First-principles data

NaSi3BO8 [P-1] by DFT-r2SCAN → Frohlich constant for electrons 2.37, polaron binding energy for electrons 190 meV, e⁻ polaron eff. mass 0.82 m₀, hole Fröhlich parameter α_h 11.1, mean LO phonon frequency ω_LO 78 meV
monoclinic La4 S2 Se1 Si1 [P2/m] by r2SCAN+rVV10 → formation energy per atom -2.03 eV/atom
monoclinic Ag2 Pu1 Rb2 Te4 [C2/m] by DFT-HSE06 (remark: HSE06 closes the semilocal gap, though in our runs on magnetic salts it nearly always widened so narrow a gap, so its electrons may have settled in another state) → calculated electronic band gap 0.00 eV
ZnxCd1−xTe (x = 0.125)/CdxMg1−xTe (x = 0.3125) interface, coherently strained to (001)-oriented Zn0.25Cd0.75Te by HSE06 + spin-orbit coupling → conduction band lineup (Cd0.3125Mg0.6875Te measured from Zn0.125Cd0.875Te) 0.585 eV, valence band lineup (Zn0.125Cd0.875Te measured from Cd0.3125Mg0.6875Te) 0.473 eV, calculated E_g(Zn0.125Cd0.875Te) 1.30 eV, calculated E_g(Cd0.3125Mg0.6875Te) 2.36 eV
hexagonal Se1 Te2 [P63mc] by HSE06+D3 → lowest zone-center optical phonon frequency (negative if imaginary) 15.75 cm-1
2H-silver aluminate, (11-20) plane strained biaxially by +2.4% by DD-r2SCANH → strong optical absorption onset E_onset at 10 μm⁻¹ 4.761 eV, optical reflectivity at a wavelength of 589 nm 13.70 %, 589 nm refractive index 2.175, Im(ñ) at 589 nm 0.000, 193 nm refractive index 1.587, Im(ñ) at 193 nm 1.552
RbKCa2P2 [P4mm], on the lattice of RbKCa2As2 by TPSSh → calculated electronic band gap 1.98 eV
Na4AgF5 [Immm], interstitial H, in the growth that favours it most by r2SCAN with HSE06 band edges → formation energy at the VBM for charge state +1 0.94 eV, formation energy at the VBM for charge state 0 3.37 eV, formation energy at the VBM for charge state -1 5.47 eV
Sc8O3N5 [R-3m] by DFT-r2SCAN → luminous transmittance of a 10 nm thick film 92 %, spectral extent of optical hyperbolicity 0.00 eV, mean imaginary dielectric constant ε₂ due to interband transitions at wavelengths of 800 to 2500 nm 1.2
SnO(001)/PbSe(100) interface by r2SCAN+rVV10 with HSE06 band edges → valence band lineup (SnO measured from PbSe) 0.0286 eV
orthorhombic Al9 Pt2 Sr3 [Immm] by DFT-r2SCAN → Re(ε) at 633 nm -0.59, ε_2 at 633 nm 17
tetragonal As2 Fe1 Ni1 Sr1 [I-4m2] by r2SCAN + spin-orbit coupling → orbital contribution to the Ni magnetic moment with spins oriented along the c axis 0.001 Bohr magnetons
arsenopyrite-type iridium pernitride, +1.2% [010] uniaxial strain by DFT-HSE06 → longest Ir–neighbour distance in the first coordination sphere 2.129 Å, mean lateral strain ε_lat -0.139 %
Ag8Te3Se [P1] by r2SCAN shifted to the HSE06 gap → refractive index at 589 nm for light polarized at 22° to a 4.00, index of refraction at 29° to the b-axis for a wavelength of 589 nm 4.34, refractive index at 589 nm at 26° to the c axis 4.62
trigonal Fe6 Sc3 Si2 Y1 [P3m1], spins: c by HSE06 with spin-orbit coupling, spins along c → SOC-included electronic gap at the HSE06 level 0.00 eV, E_inv (HSE06, negative for inverted bands) -0.15 eV
cubic Ba2 Bi1 Fe1 O6 [Fm-3m] by r2SCAN+U → per-atom electron population of the occupied Fe(3d) states 5.6, occupied Fe 3d band centre relative to the VBM -6.01 eV, per-atom electron population of the occupied O(2p) states 5.2, occupied O 2p band centre relative to the VBM -2.31 eV
Ti5P3 [P63/mcm] by DFT-r2SCAN → ρ_calc 4.77 g/cm³ [expt.: density 4.69 g/cm³ (crystal or theoretical maximum density)]
monoclinic Se4 Ta1 W1 [Pm] by r2SCAN+rVV10 → energy above the ground-state hull 12 meV atom⁻¹, cohesive energy per atom 5.35 eV/atom, ρ_calc 8.84 g/cm³, formation energy E_f calculated with spin–orbit coupling (SOC) -0.754 eV/atom [expt.: W0.50Ta0.50Se2 (alloy, CdCl2 type, R-3m): density 8.999 g/cm³ (powder, X-ray density)]
LaFe3O6 [Iba2] by DFT-r2SCAN → largest atom-resolved magnetic moment 3.64 Bohr magnetons, μ_0M 0.00 T, energy by which FM order is favored over the best competing order -270 meV per magnetic atom
tetragonal Cr1 Cu1 Pt2 [P4/mmm] by DFT-PBEsol → formation energy per atom -0.26 eV/atom
trigonal Cd2 P2 Sr1 [P-3m1], hole transport by r2SCAN + spin-orbit coupling → S (300 K, doping 1e+18 cm⁻³) 466 uV/K, S (300 K, doping 1e+19 cm⁻³) 278 uV/K, S (300 K, doping 1e+20 cm⁻³) 129 uV/K, S (300 K, doping 1e+21 cm⁻³) 37 uV/K
monoclinic O12 Ru2 Tm5 [C2/m] by DFT-r2SCAN → formation energy per atom -3.09 eV/atom
tetragonal I2 Na4 O1(100) surface [I4/mmm], 11.6 Å thick film by HISS → conduction band minimum below the vacuum level 1.85 eV
rhombohedral Nb4 Ni6 Ta3 [R-3m] by DFT-r2SCAN → distance between nearest nickel atoms 2.41 Å, minimum Ta–Ni interatomic distance 2.54 Å, distance between nearest niobium atoms 2.57 Å
monoclinic Ba2 Br1 C1 I1 N2 [Cm] by SOGGA → V/N 27.2 A^3/atom
Cs3KRe2O8 [C2/m] by r2SCAN shifted to the HSE06 gap → calculated excess of the optical onset over the energy gap 0.02 eV, direct optical absorption onset E_onset at 10 μm⁻¹ 4.62 eV, direct optical absorption coefficient α at λ = 589 nm 0.00 per μm, ideal solar conversion efficiency of a 0.5 micron thick PV cell without phonon-assisted absorption 9.6 %
triclinic Cu2 Ga2 Se5 Ta1 [P-1] by r2SCAN+rVV10 → ρ_calc 6.48 g/cm³, decomposition energy (negative if stable) 78 meV atom⁻¹, cohesive energy per atom 4.18 eV/atom, N(E_F) 0.22 per eV per atom
cubic Mg1 Ni1 Ru1 Sc1 [F-43m] by DFT-r2SCAN → average Bader volume of Sc 10.2 Å³, average Bader volume of Mg 5.3 Å³, average Bader volume of Ni 19.2 Å³, average Bader volume of Ru 25.6 Å³
tetragonal Hf1 Nb1 O4 [I41md] by PBEsol+U → maximum squared thickness-shear coupling factor 0.1 %, largest thin-film piezoelectric coefficient e_31,f 0.13 C/m², maximum energy harvesting figure of merit 0.1 GPa
ZnWO4(010)/Rh(111) interface by r2SCAN+rVV10 (remark: this method failed a lab check: a work of adhesion's change between two substrates) → interfacial work of separation 1.22 J/m², work of adhesion (lesser of the work of separation and twice the metal surface energy) 1.22 J/m², Young's contact angle 123 °
LaFeGa6 [P4/mmm] by DFT-r2SCAN → maximum integrated spin magnetization within an atomic sphere 2.31 Bohr magnetons
orthorhombic alumina [Pbca] by DFT-r2SCAN → average self-force constant of Al 335 N/m, average self-force constant of O 303 N/m